Computed values

Task: estimate the HSE result for trigonal Na<sub>3</sub>In<sub>3</sub>SeS<sub>5</sub> (P31m) (at 1 GPa).
Answer: V/N 21.3 Å³/atom